{"compound": "CuGeAsS", "space_group": "R3m", "method": "r²SCAN with spin–orbit coupling", "remark": "The undoped crystal's own electrons and holes change the coefficient by 10 μV/K or more up to 10²⁰ per cm³ at 300 K, up to 10²⁰ at 600 K and up to 10²¹ at 900 K, and the second set's often at heavier doping and lower temperature too. Those values, of which some even have their sign reversed, hang on the overlap, and on giving electrons and holes the same relaxation time. r2SCAN can close a real gap. HSE06 gives these bands a gap of 0.40 eV", "thermoelectric power of the undoped crystal at room temperature [uV/K]": -70, "thermoelectric power of the undoped crystal at 600 K [uV/K]": -76, "thermoelectric power of the undoped crystal at 900 K [uV/K]": -81}
{"compound": "Mg2 N3 V1", "space_group": "#36", "method": "DFT (r2SCAN)", "vanadium 3d occupation number per atom": 3.1, "normalized first moment of the occupied V 3d projected density of states about the VBM [eV]": -2.91, "nitrogen 2p occupation number per atom": 4.5, "normalized first moment of the occupied N 2p projected density of states about the VBM [eV]": -2.13}
{"compound": "Al2 B6 Ti1", "space_group": "#191", "method": "DFT (r2SCAN)", "magnetic moment [μB/atom]": 0.00}
{"compound": "Ge1 Si3", "space_group": "#115", "method": "DFT (r2SCAN)", "B/G": 1.37, "longitudinal sound velocity [km s⁻¹]": 7.55, "transverse speed of sound [km s⁻¹]": 4.59, "average sound velocity [km s⁻¹]": 5.07, "TD [K]": 549, "glass limit of κ_lat [W m-1 K-1]": 1.2}